First-principles data

With r²SCAN, we obtain for CaIrCuGe2 (calcium iridium copper germanide) (space group #119) a d_NN(Cu–Ge) of 2.45 Å, a d_NN(Ir–Ge) of 2.45 Å and a d_NN(Ca–Ge) of 3.19 Å. With r²SCAN, we obtain for Al3Au2NiSc2Zr (space group #38) a d_NN(Ni–Al) of 2.51 Å, a d_NN(Au–Al) of 2.68 Å, a d_NN(Zr–Ni) of 2.71 Å and a d_NN(Sc–Ni) of 2.74 Å. Calculations on LiAc3V2O9 (lithium actinium vanadium oxide) (space group #5) with r²SCAN+U yield a d_NN(V–O) of 1.80 Å, a d_NN(Li–O) of 2.02 Å and a d_NN(Ac–O) of 2.67 Å. Calculations on Ba3Bi2 intermetallic (space group #122) with r²SCAN+rVV10 yield a d_NN(Ba–Bi) of 3.44 Å. With r²SCAN+rVV10, we obtain for C24H32I6N4Pb (space group #2) a d_NN(N–H) of 1.03 Å, a d_NN(H–C) of 1.08 Å, a shortest C–C bond length of 1.37 Å, a d_NN(H–I) of 2.50 Å and a d_NN(Pb–I) of 3.20 Å. With r²SCAN, we obtain for Y3Cu intermetallic (space group #63) a d_NN(Y–Cu) of 2.87 Å. With r²SCAN, we obtain for CuRh3O6 (copper rhodium oxide) (space group #146) a d_NN(Cu–O) of 1.98 Å and a d_NN(Rh–O) of 2.01 Å. With r²SCAN, we obtain for HfNb3Co8 intermetallic (space group #156) a shortest Co–Co bond length of 2.37 Å, a d_NN(Nb–Co) of 2.74 Å and a d_NN(Hf–Co) of 2.81 Å.